At the PET-MAD-S 1.6 (machine-learned potential) level, Al2 As1 Bi1 in R3m shows a unit cell volume (hexagonal axes, Z = 3) of 328.9 Å³ and a volume per atom of 27.41 Å³.
At the r²SCAN level, Sb2 Sr1 Zn1 in Pnma shows a cell volume (Z = 4) of 451.0 Å³.